At the DFT-PBEsol level, NiNb3Si4 [#6] shows a conventional cell volume of 115.4 Å³ and a number of atoms in the cell of 8.
At the MACE-MPA-0+D3(BJ) (machine-learned potential) level, HfCu2Cs2Se4 [#5] shows a conventional cell volume of 1014 Å³, a number of atoms in the cell of 36 and a volume per atom of 28.16 Å³.
At the DFT (r2SCAN) level, Zn8AuCu2 [#44] shows a conventional cell volume of 310.6 Å³, a number of atoms in the cell of 22 and a volume per atom of 14.12 Å³.
At the DFT-PBE level, theta-alumina shows a conventional cell volume (Z = 4) of 194.9 Å³ and a volume per atom of 9.745 Å³.
At the DFT-PBE level, wurtzite magnesium oxide shows a conventional cell volume (Z = 2) of 48.78 Å³.
According to DFT (r2SCAN), SrCa2Ir [Pnma] has a conventional cell volume (16 atoms) of 486.2 Å³.
At the PBE+D3(BJ) level, WNbN2Cl2 [#8] shows a conventional cell volume of 180.9 Å³ and a number of atoms in the cell of 12.
According to DFT-PBE, gallium vanadate [#113] has a conventional cell volume (12 atoms) of 126.7 Å³.
According to DFT (r2SCAN), ThSb [Fm-3m] has a conventional cell volume (Z = 4) of 259.1 Å³ and a volume per atom of 32.39 Å³.
According to DFT-PBEsol, rutile tin dioxide [#136] has a conventional cell volume of 73.28 Å³ and a number of atoms in the cell of 6.
At the DFT (r2SCAN) level, gold shows a conventional cell volume (4 atoms) of 70.27 Å³.
According to DFT-PBEsol, AgInSeTe [#166] has a conventional cell volume (hexagonal axes) of 618.5 Å³ and a number of atoms in the cell of 24.
According to rMS-RPBEl, MgZnO2 [P4/nmm] has a conventional cell volume (8 atoms) of 79.52 Å³ and a volume per atom of 9.940 Å³.
At the rVV10 level, C4H12F4O2Se2Sn2 [#2] shows a conventional cell volume (Z = 1) of 309.7 Å³ and a volume per atom of 11.91 Å³.
At the DFT (r2SCAN) level, strontium manganate(VI) [#141] shows a conventional cell volume (24 atoms) of 367.0 Å³.
According to r2SCAN+U+rVV10, V2CoCl6 [#34] has a conventional cell volume of 378.0 Å³ and a number of formula units Z of 2.
At the SevenNet-l3i5 (machine-learned potential) level, ScYLa2O6 [#156] shows a conventional cell volume (10 atoms) of 145.7 Å³ and a volume per atom of 14.57 Å³.
According to DFT (r2SCAN), CaYCu2Ga4 [Amm2] has a conventional cell volume of 284.2 Å³ and a number of formula units Z of 2.
According to DFT (r2SCAN), Th2Si [I4/m] has a conventional cell volume of 327.1 Å³, a number of formula units Z of 4 and a volume per atom of 27.26 Å³.
At the SevenNet-0 (machine-learned potential) level, NbBaO3 [#221] shows a conventional cell volume of 71.73 Å³, a number of atoms in the cell of 5 and a volume per atom of 14.35 Å³.
According to DFT-PBEsol, RaPH [#160] has a conventional cell volume (hexagonal axes, Z = 3) of 232.2 Å³.
According to vdW-DF3-opt2, GaMoW [#107] has a conventional cell volume of 92.12 Å³ and a number of formula units Z of 2.
According to DFT-PBEsol, AuAgCaGeS2Se2 [#5] has a conventional cell volume (16 atoms) of 377.1 Å³.
At the r2SCAN+rVV10 level, ScGe2SbSe5 [#156] shows a conventional cell volume (9 atoms) of 215.0 Å³.
According to RPBE, Fe4Bi2O9 [#55] has a conventional cell volume of 437.7 Å³ and a number of atoms in the cell of 30.
At the DFT (r2SCAN) level, ZnCuSrF7 [#14] shows a conventional cell volume (Z = 4) of 502.8 Å³.
At the DFT-PBEsol level, Ag3Pd [#194] shows a conventional cell volume of 128.4 Å³, a number of atoms in the cell of 8 and a volume per atom of 16.05 Å³.
According to mBEEF, HfIrRhNi [Pmmm] has a conventional cell volume (Z = 1) of 55.95 Å³.
At the DFT-PBEsol level, Ru5Ir [#65] shows a conventional cell volume (12 atoms) of 161.7 Å³.
According to r2SCAN+SOC, Mo8V3 [#12] has a conventional cell volume of 328.6 Å³, a number of formula units Z of 2 and a volume per atom of 14.94 Å³.
At the MACE-MPA-0 (machine-learned potential) level, Pt2NiCd [C2/m] shows a conventional cell volume of 123.5 Å³ and a number of formula units Z of 2.
According to r2SCAN+U, FeMn2LiO6 [#146] has a conventional cell volume (hexagonal axes) of 282.6 Å³ and a number of formula units Z of 3.